DFT results

compound; symmetry; theory; result; lab value
Li3Cu3MnO8; R-3m; r2SCAN; "energy above hull 39 meV/atom; cohesive energy 4.24 eV/atom; density 4.77 g/cm³"; -
Na2Sn3I8; C2/m; r²SCAN+rVV10; "energy above hull 29 meV/atom; cohesive energy 2.65 eV/atom; density 4.56 g/cm³; formation energy with spin-orbit coupling -0.767 eV/atom"; -
Cs2CdBr4; Pnma; r²SCAN+rVV10; "energy above hull 23 meV/atom; cohesive energy 2.89 eV/atom; density 4.21 g/cm³"; -
VOCl3; Pnma; r²SCAN+rVV10; "energy above hull 7 meV/atom; cohesive energy 4.03 eV/atom; density 2.33 g/cm³"; -
Cs2RbCu2F7; I4/mmm; r²SCAN+U; "energy above hull 31 meV/atom; density 5.06 g/cm³"; -
Al2Si2O5(OH)4; Cc; r²SCAN+rVV10; "energy above hull 9 meV/atom; cohesive energy 5.53 eV/atom; density 2.66 g/cm³"; density 2.6 g/cm³ (dickite, 298 K, X-ray)
RbPa(BO3)2; C2/c; r2SCAN; "energy above hull 29 meV/atom; cohesive energy 6.64 eV/atom; density 4.74 g/cm³; formation energy with spin-orbit coupling -2.993 eV/atom"; -
scheelite-type ScVO4; I4_1/a; r2SCAN; "energy above hull 24 meV/atom; cohesive energy 6.46 eV/atom; density 4.25 g/cm³"; ScVO4 (I41/amd): density 3600 kg/m³
AuCr(SO4)2; C2/m; r²SCAN+U; "energy above hull 63 meV/atom; density 4.31 g/cm³; formation energy with spin-orbit coupling -1.456 eV/atom"; -
Bi2Po2S; R-3m; r²SCAN+rVV10; "energy above hull 0.0 meV/atom; cohesive energy 2.88 eV/atom; density 8.73 g/cm³; formation energy with spin-orbit coupling -0.168 eV/atom"; -
Cs5NbS4Br2; Amm2; r²SCAN+rVV10; "energy above hull 76 meV/atom; cohesive energy 3.79 eV/atom; density 3.51 g/cm³"; -
K2BaAm2O7; I4/mmm; r2SCAN; "energy above hull 0.0 meV/atom; cohesive energy 4.90 eV/atom; density 6.64 g/cm³; formation energy with spin-orbit coupling -2.652 eV/atom"; -